Simulation summary

At the r2SCAN level, Ni2 Tb2 Zn1 (No. 71) shows a V/N of 18.2 Å³/atom.

At the r2SCAN level, CaZnAs (C2/m) shows an absolute value of the nuclear quadrupole coupling constant of zinc of 13.2 MHz, a highest Zn NQR frequency of 3.50 MHz, an electric field gradient Vzz at As of 3.61 ×10²¹ V/m², a η of the EFG at As of 0.84, an absolute value of the nuclear quadrupole coupling constant of arsenic of 27.1 MHz and a highest As NQR frequency of 15.1 MHz.